Calculated properties

Crystal	Symmetry	System	Theory	E$_{bind}$ for (La$_{\mathrm{Hf}}$–W$_{\mathrm{Hf}}$)$^{2+}$ formed from La$_{\mathrm{Hf}}^{0}$ + W$_{\mathrm{Hf}}^{2+}$ (positive means attraction) [eV]	E$_{bind}$ for (La$_{\mathrm{Hf}}$–W$_{\mathrm{Hf}}$)$^{+}$ formed from La$_{\mathrm{Hf}}^{-}$ + W$_{\mathrm{Hf}}^{2+}$ (positive means attraction) [eV]	E$_{bind}$ for (La$_{\mathrm{Hf}}$–W$_{\mathrm{Hf}}$)$^{0}$ formed from La$_{\mathrm{Hf}}^{-}$ + W$_{\mathrm{Hf}}^{+}$ (positive means attraction) [eV]	E$_{bind}$ for (La$_{\mathrm{Hf}}$–W$_{\mathrm{Hf}}$)$^{-}$ formed from La$_{\mathrm{Hf}}^{-}$ + W$_{\mathrm{Hf}}^{0}$ (positive means attraction) [eV]	E$_{bind}$ for (La$_{\mathrm{Hf}}$–W$_{\mathrm{Hf}}$)$^{2-}$ formed from La$_{\mathrm{Hf}}^{-}$ + W$_{\mathrm{Hf}}^{-}$ (positive means attraction) [eV]
monoclinic hafnium oxide	P2$_1$/c	W–La complex (W$_{\mathrm{Hf}}$–La$_{\mathrm{Hf}}$)	PBE0	0.39	0.73	0.42	0.15	0.03